MgSiP2 (space group Pna21) was studied in r²SCAN, where its valence-band Fröhlich constant equals 0.413 and its polaron binding energy Ep (holes) equals 23 meV. Within r²SCAN, TiTaCo2Ir2Zn2 (space group P-4m2) is found to have a C11 of 346 GPa, a C12 of 105 GPa, a C13 of 188 GPa, a C33 of 264 GPa, a C44 of 124 GPa and a C66 of 36.0 GPa. Within r²SCAN, EuIr2Si2 (space group I4/mmm) is found to have a magnetization M of 0.0 μ_B/atom. NiPd2Zn3 (space group P4/mmm) was studied in r²SCAN, where its Fermi-level DOS projected onto Ni 3d orbitals (per eV per Ni atom) equals 0.55, its Fermi-level DOS projected onto Pd 4d orbitals (per eV per Pd atom) equals 0.13 and its Fermi-level DOS projected onto Zn 3d orbitals (per eV per Zn atom) equals 0.008. Nb14PdPt (space group Cmmm) was studied in r²SCAN, where its principal component of the electric field gradient at the palladium site equals 8.55 ×10²¹ V/m², its η of the EFG at Pd equals 0.56, its magnitude of the Pd quadrupole coupling constant equals 136 MHz and its highest-frequency Pd NQR line equals 38.8 MHz. Within r²SCAN, the (001) surface of B11 TiAg (space group P4/nmm) (ending in Ag over Ti) is found to have a change in distance of the outermost Ag atoms from the slab midplane on relaxation of -0.05 Å. Ca2BiHfO6 (space group R3) was studied in r²SCAN, where its effective mass of holes in the a–b plane equals 4.9 mₑ and its m*h,∥c equals 3.7 mₑ. MgTa2O6 (space group Pbcn) (at 600 kelvin) was studied in r²SCAN, where its frequency at 50% cumulative lattice thermal conductivity for 100 nm grains equals 70 cm-1 and its frequency at 90% cumulative lattice thermal conductivity for 100 nm grains equals 300 cm-1. Within r²SCAN, the (001) surface of BaCuSi2O6 (space group I4/mmm) (ending in half a plane of Ba over CuO4) is found to have an E_surf of 0.6 J/m². Within G0W0@r2SCAN, SrP (space group P-62m) (start: r²SCAN) is found to have a smallest vertical quasi-particle gap at the G₀W₀ level with an r²SCAN reference of 2.12 eV and a lowest direct bandgap relative to the fundamental bandgap (one-shot GW from r2SCAN) of 0.59 eV. MnPtTeO6 (space group P-31c) was studied in r2SCAN+U (remark: without LO-TO splitting), where its highest optical phonon frequency at Γ equals 676 cm-1. Within r2SCAN with HSE06 band edges, interstitial H in BaCaGa4O8 (space group Imm2) (in the growth that favours it most) (remark: further charges may be stable) is found to have a formation energy (charge +1, Fermi level at VBM) of -2.45 eV and a formation energy (charge -1, Fermi level at VBM) of 5.85 eV.